DFT results

We ran PBEsol+DMFT on hexagonal hafnium vanadium nitride (Hf₂V₃N₅) (space group P6̄m2, #187) (in the unit cell of Nb₂V₃N₅) and found that its γel is 11.17 mJ/(mol K²). We ran PBEsol+DMFT on tetragonal CoNiHg₂ intermetallic (space group P4/mmm, #123) and found that its γel is 12.124 mJ/(mol K²). We ran PBEsol+DMFT on a 2D sheet of monoclinic titanium vanadium selenide (Ti₂VSe₆) (space group C2/m, #12) (1L) and found that its γel is 29.124 mJ/(mol K²). We ran PBEsol+DMFT on tetragonal magnesium rhodium aluminum silicide (Mg₂Rh₄AlSi) (space group P4/mmm, #123) and found that its γel is 3.584 mJ/(mol K²). We ran PBEsol+DMFT on orthorhombic zirconium vanadium niobium nitride (ZrVNb₂N₄) (space group Pmm2, #25) and found that its γel is 12.184 mJ/(mol K²). We ran PBEsol+DMFT on tetragonal potassium palladium phosphide (KPd₂P₂) (space group I4/mmm, #139) and found that its γel is 5.095 mJ/(mol K²). We ran PBEsol+DMFT on hexagonal V₂CO (space group P6₃/mmc, #194) (shear strain of +1.2% between the [0001] and [11̄00] directions) and found that its γel is 6.084 mJ/(mol K²). When hexagonal Ni₂Al₃ intermetallic (space group P6₃/mmc, #194) (P = 6 GPa) is calculated with PBEsol+DMFT, the γel is 5.155 mJ/(mol K²).